DFT results

BaCaC2O6 (space group P21/m) by HSE06 => volume of the unit cell 270.9 Å³, number of formula units Z 2
Rb₂TeCl₄Br₂ (space group I4/mmm, #139) by PBEsol => volume of the conventional unit cell 562.4 Å³, number of atoms in the cell 18, volume per atom 31.25 Å³
C16H10CdN4O2 (space group P-1) by HSE06+D3 => cell volume 339.1 Å³, number of formula units Z 1
Ca₃Zn₅O₈ (space group P3m1, #156) by PET-MAD-S 1.6 (machine-learned potential) => unit cell volume (16 atoms) 220.8 Å³